Calculated properties

Sc4MgPt5 (P4/mmm) / DFT-r2SCAN / cell volume (10 atoms) 173.0 Å³ / volume per atom 17.30 Å³